Computed values

* cubic Cl2Hg3Se2 [#199], nitrogen incorporated on the selenium sublattice (N(Se)): hybrid DFT (HSE06) transition level ε(0/−) measured from the VBM 1.69 eV, transition level ε(0/−) measured down from the CBM 1.20 eV